PtNb2S6 (space group C2/m, #12) (at 1.5 GPa) was studied in GFN1-xTB (tight binding) (remark: doubtful: it relaxed to a cell whose proportions differ from the given one's by over 8%), where its density of states within about 0.2 eV of the Fermi energy equals 0.352 states/eV per atom.
The (100) face of Y2NiCu (space group Amm2, #38) (YCu-terminated, with YNi beneath) was studied in r²SCAN, where its electron work function equals 3.34 eV.
Within r²SCAN, a self-trapped electron in BaSr2O3 (space group P-3m1) (remark: no self-trapped carrier was found) is found to have a polaron binding energy of 0.00 eV.
Within r²SCAN+rVV10, Ta7S12 (space group C2/m) is found to have a barrier height for layer gliding of 2.20 meV Å⁻² and a sliding barrier ΔE_slide (larger value if there are two inequivalent gaps) of 2.20 meV Å⁻².
LiBa2AuSb2 (space group P-6m2) was studied in HSE06, where its computed bandgap equals 0.12 eV.
Within r²SCAN, La5In4Sn (space group P4/mmm) is found to have a bare Drude plasma energy of 2.96 eV, a ħω of the lowest plasmon of 11.85 eV, a negative of the ratio of the real to the imaginary part of the permittivity at 633 nm of 0.14, a solar energy absorption of an opaque layer of 40 %, a T_vis of a 10 nm film of 21 % and a spectral width of the indefinite-permittivity range of 0.00 eV.
Hg3CdS4 (space group I-42m, #121) was studied in r²SCAN+rVV10, where its bulk modulus divided by modulus of rigidity equals 4.52, its P-wave velocity VP equals 3.42 km/s, its transverse acoustic velocity equals 1.41 km/s, its average sound velocity equals 1.60 km/s, its ΘD equals 162 K and its theoretical minimum κL equals 0.40 W/m-K.
SnSiO3 (space group P2/c, #13) was studied in r²SCAN, where its one-dimensional r.m.s. amplitude of vibration of tin atoms at 0 K equals 0.041 Å, its one-dimensional r.m.s. amplitude of vibration of silicon atoms at 0 K equals 0.042 Å and its one-dimensional r.m.s. amplitude of vibration of oxygen atoms at 0 K equals 0.061 Å.
Within mBEEF, RbCd4P2Sb (space group R-3m) is found to have a volume of 27.7 Å³ per atom.
The (100) face of CoGeTe (space group Pbca, #61) (Ge-terminated, with Te beneath) was studied in r²SCAN, where its E − E_VBM of occupied surface states equals 0.18 eV and its azimuthally averaged tensile surface stress equals -0.4 N/m.
Li_i in Li5TlO4 (space group P42/nmc, #137) (in the growth that favours it most) was studied in r²SCAN with HSE06 band edges (remark: further charges may be stable), where its formation energy for EF in the middle of the band gap equals -0.06 eV.
Sc2MgNb (space group P4/mmm, #123) was studied in r²SCAN, where its DOS at EF equals 1.08 per eV per atom.
HfTa2Nb3N6 (space group P-6m2, #187) was studied in HSEsol, where its density of states within about 0.4 eV of the Fermi energy equals 0.152 states/eV per atom.
Ni6O5F2 (space group R-3m, #166) was studied in r²SCAN+U+rVV10, where its E_f equals -1.45 eV atom⁻¹.
C7H8BrNO (space group P-1) was studied in HSE06, where its computed bandgap equals 4.35 eV.
Within B3PW91, Na2YBiTe4 (space group P2/m) is found to have a computed min. direct gap of 2.475 eV.
Within r²SCAN+rVV10, C12H15N3S (space group P-1, #2) is found to have a dNN(H–N) of 1.02 Å, a dNN(C–H) of 1.08 Å, a dNN(C–N) of 1.28 Å and a dNN(C–S) of 1.69 Å.
F on O's site next to Ge on In's site in bixbyite In2O3 (space group Ia-3) was studied in HSE06, where its binding energy Eb (F_O^• + Ge_In^• → (F_O–Ge_In)^••, positive means attraction) equals -0.23 eV.
K3Li2PbF9 (space group P-3m1, #164) was studied in HSE06, where its computed bandgap equals 3.89 eV.
Within r²SCAN, K2ZnCr4O14·2H2O (space group P-1, #2) is found to have a stiffness matrix element C24 of 6.9 GPa, a stiffness matrix element C25 of -2.5 GPa, a stiffness matrix element C26 of -1.0 GPa, a stiffness matrix element C34 of -5.6 GPa, a stiffness matrix element C35 of 2.0 GPa and a stiffness matrix element C36 of -4.3 GPa.
SrNiN (space group Pnma, #62) was studied in r²SCAN, where its bulk modulus divided by modulus of rigidity equals 2.02, its P-wave velocity VP equals 4.95 km/s, its transverse acoustic velocity equals 2.70 km/s, its average sound velocity equals 3.01 km/s, its ΘD equals 347 K and its theoretical minimum κL equals 0.86 W/m-K.
Within r²SCAN with HSE06 band edges, V_Na in monoclinic NaSbS2 (space group C2/c, #15) is found to have a trap level Et − Ev (0/1-) of 0.02 eV and a trap depth Ec − Et (0/1-) of 1.56 eV.
Y6GaSi2 (space group Immm) was studied in r²SCAN, where its number of electrons in occupied 4d states per Y atom equals 2.0, its barycentre of the filled part of the Y 4d band referenced to the Fermi energy equals -1.57 eV, its number of electrons in occupied 4s states per Ga atom equals 1.2, its barycentre of the filled part of the Ga 4s band referenced to the Fermi energy equals -6.16 eV, its number of electrons in occupied 4p states per Ga atom equals 2.6 and its barycentre of the filled part of the Ga 4p band referenced to the Fermi energy equals -1.66 eV.
Within r²SCAN+rVV10, RbIn2TaCl8 (space group P2/m, #10) is found to have an EFG tensor eigenvalue Vzz for Rb of -2.79 ×10²¹ V/m², an electric field gradient asymmetry η at the rubidium nucleus of 0.73, a magnitude of CQ(Rb) of 9.01 MHz, a Rb NQR frequency ν_NQR (highest line) of 4.89 MHz, an EFG tensor eigenvalue Vzz for In of 9.11 ×10²¹ V/m² and an electric field gradient asymmetry η at the indium nucleus of 0.87.
Within r²SCAN, ZrS (space group P4/nmm) is found to have an ε1 at 633 nm of -6.2 and an optical dielectric constant (imaginary part, 633 nm) of 13.
Within r²SCAN, zinc-blende BeSe is found to have a temperature derivative of the valence band maximum energy at 300 K without thermal expansion of 0.19 meV/K, a shift of the valence band top due to zero-point vibrations in a fixed cell of 77 meV and a phonon-induced shift of the valence band top at T = 300 K in a fixed cell of 109 meV.
Within HSE06 + SOC, hole transport in CdIn4As4Se (space group R3m, #160) is found to have a (S²σ/τ)_max at T = 300 K subject to abs(S) ≥ 100 μV/K of 2.1 ×10¹⁰ W/(m K² s) and a (S²σ/τ)_max at T = 600 K subject to abs(S) ≥ 100 μV/K of 8.9 ×10¹⁰ W/(m K² s).
Within HSE06, a nearest-neighbor F_i–Si_C pair in 4H-SiC is found to have a metastable trap level Et − Ev (3+/2+) of 1.02 eV, a metastable trap depth Ec − Et (3+/2+) of 2.12 eV, a metastable trap level Et − Ev (2+/1+) of 0.19 eV, a metastable trap depth Ec − Et (2+/1+) of 2.95 eV, a metastable trap level Et − Ev (1+/0) of 1.90 eV and a metastable trap depth Ec − Et (1+/0) of 1.24 eV.
BaBiSe3 (space group P212121, #19) was studied in r²SCAN+rVV10, where its energy above the ground-state hull equals 0.0 meV/atom, its cohesive energy (E_coh) equals 3.80 eV atom⁻¹, its mass density equals 6.40 g/cm^3 and its formation energy per atom including spin-orbit coupling equals -1.178 eV atom⁻¹.
Within r²SCAN+rVV10 shifted to the HSE06 gap, TlAgTe (space group Pnma, #62) is found to have a RI at 589 nm (along a) of 5.24, a refractive index nb at 589 nm of 5.16 and a n (E ∥ c, λ = 589 nm) of 4.49.
Within r²SCAN, BaPdPtIn5 (space group Imm2) is found to have a DOS at EF of 0.28 per eV per atom.
Within r²SCAN, Ca3Ta2O8 (space group C2/c, #15) is found to have a phonon cutoff frequency of 793 1/cm, an average phonon frequency of 349 1/cm, a θD (from mean phonon frequency) of 669 K, a maximum phonon gap of 0 1/cm, a zero-point energy of 64.9 meV/atom and a specific heat at constant volume at 298 K of 0.410 J/(g K).